Computed values

With r2SCAN, we obtain for Co2IO6 (space group P312) a volume of the unit cell (Z = 1) of 93.24 Å³. With r2SCAN, we obtain for SrSmCrRuO6 (space group P21) a volume of the unit cell of 234.0 Å³ and a number of formula units Z of 2. With vdW-DF-cx, we obtain for ScInGa2N4 (space group I-4) a volume of the unit cell of 209.4 Å³, a number of formula units Z of 2 and a volume per atom of 13.09 Å³. With MACE-MPA-0 (machine-learned potential), we obtain for TiRuCu (space group I4mm) a volume of the unit cell (6 atoms) of 84.31 Å³. Calculations on Lu2TaO4(AsO4) (space group P2/c) with r2SCAN yield a volume of the unit cell (24 atoms) of 280.6 Å³ and a volume per atom of 11.69 Å³. Calculations on Hf2CuAl3 (space group R-3m) with r2SCAN yield a volume of the unit cell (hexagonal axes, 18 atoms) of 295.4 Å³ and a volume per atom of 16.41 Å³. With revTPSS, we obtain for In2AsSb (space group P-4m2) a volume of the unit cell of 127.0 Å³ and a number of formula units Z of 1. With r2SCAN, we obtain for Ba2HgBi2 (space group Ibam) a volume of the unit cell (20 atoms) of 806.6 Å³ and a volume per atom of 40.33 Å³.